Computed values

| formula | space group | functional | result |
|---|---|---|---|
| PbSn3Te4 | Cmmm | PET-OMat-S (machine-learned potential) | volume of the unit cell (Z = 2) 536.9 Å³; volume per atom 33.55 Å³ |
| Al5P3Sb2 | R3m | DFT (PBEsol) | volume of the unit cell (hexagonal axes) 712.2 Å³; number of atoms in the cell 30 |
| PdAuSnSb | P3m1 | DFT (r2SCAN) | volume of the unit cell 87.06 Å³; number of formula units Z 1 |
| epsilon-Bi2O3 | Pccn | r2SCAN+rVV10 | volume of the unit cell 346.4 Å³; number of formula units Z 4 |
| La2CuAl | Imm2 | DFT (r2SCAN) | volume of the unit cell 197.6 Å³; number of atoms in the cell 8; volume per atom 24.70 Å³ |
| Ba4La2AlInO2 | I4/mmm | vdW-DF-C09 | volume of the unit cell 584.4 Å³; number of formula units Z 2; volume per atom 29.22 Å³ |
| diamond cubic Si | Fd-3m | DFT (PBE) | volume of the unit cell 163.5 Å³; number of atoms in the cell 8; volume per atom 20.43 Å³ |
| AgSn4 | Ccce | DFT (r2SCAN) | volume of the unit cell 515.0 Å³; number of atoms in the cell 20 |
| NbVIr2 | P4/mmm | DFT (r2SCAN) | volume of the unit cell (Z = 1) 58.86 Å³; volume per atom 14.72 Å³ |
| MnFe4Ge3 | Pm | DFT (r2SCAN) | volume of the unit cell 209.0 Å³; number of formula units Z 2 |
| AgAl | Pm-3m | DFT (LDA) | volume of the unit cell 31.57 Å³; number of atoms in the cell 2 |
| Fr4Ag3AuS4 | C2/m | DFT (r2SCAN) | volume of the unit cell (Z = 2) 857.3 Å³ |
| BiSF | P3m1 | SevenNet-l3i5+D3(BJ) (machine-learned potential) | volume of the unit cell 60.24 Å³; number of formula units Z 1; volume per atom 20.08 Å³ |
| Hf2GaSb3 | P-4m2 | mBEEF | volume of the unit cell (6 atoms) 128.4 Å³ |
| EuGa2Se4 | Cccm | PBE+U | volume of the unit cell 773.6 Å³; number of formula units Z 4 |
| LiBeP | F-43m | DFT (r2SCAN) | volume of the unit cell 154.6 Å³; number of atoms in the cell 12; volume per atom 12.88 Å³ |
| LiCuZnSiS4 | I-4 | hybrid DFT (HSE06) | volume of the unit cell 299.0 Å³; number of atoms in the cell 16 |
| Ba2PbSnO6 | P4/mmm | DFT (r2SCAN) | volume of the unit cell 149.9 Å³; number of formula units Z 1 |
| BaSrYSbO6 | I-4 | hybrid DFT (HSE06) | volume of the unit cell (20 atoms) 289.5 Å³ |
| Mg2SeTe | R-3m | SOGGA11 | volume of the unit cell (hexagonal axes) 277.1 Å³; number of formula units Z 3 |
| MnRu5Ga6 | Immm | DFT (r2SCAN) | volume of the unit cell 326.9 Å³; number of formula units Z 2 |
| FeIr3Ga2 | P4/mmm | DFT (PBEsol) | volume of the unit cell 81.14 Å³; number of formula units Z 1; volume per atom 13.52 Å³ |
| MgZnSi2P4 | I-4 | hybrid DFT (HSE06) | volume of the unit cell 319.4 Å³; number of atoms in the cell 16 |
| LiHg2In2 | Immm | DFT (r2SCAN) | volume of the unit cell 226.3 Å³; number of atoms in the cell 10; volume per atom 22.63 Å³ |
| VSn2 | P6422 | DFT (r2SCAN) | volume of the unit cell 177.5 Å³; number of formula units Z 3 |
| BaAg2SiTe4 | I222 | DFT (LDA) | volume of the unit cell (Z = 2) 468.4 Å³ |
| monoclinic GeAs | - | rev-vdW-DF2 | volume of the unit cell 568.8 Å³; number of atoms in the cell 24; volume per atom 23.70 Å³ |
| Ta2Ti2CN | P3m1 | DFT (r2SCAN) | volume of the unit cell (Z = 1) 78.95 Å³; volume per atom 13.16 Å³ |
| RbK2H2F | I4/mmm | DFT (LDA) | volume of the unit cell 238.9 Å³; number of formula units Z 2 |
| Tl2Ga2TeSe3 | Fmm2 | DFT (PBEsol) | volume of the unit cell (32 atoms) 846.8 Å³; volume per atom 26.46 Å³ |
| CsNaHI | P4mm | DFT (r2SCAN) | volume of the unit cell (Z = 1) 149.0 Å³; volume per atom 37.24 Å³ |
| Rb2AsI5 | I4mm | r2SCAN+rVV10 | volume of the unit cell 714.2 Å³; number of formula units Z 2; volume per atom 44.64 Å³ |